Calculated properties

NiRbO2 (Pbca), temperature: 300 by Boltzmann equation in r²SCAN+U → r2SCAN+U average phonon linewidth-to-frequency ratio at 300 K 8.3 %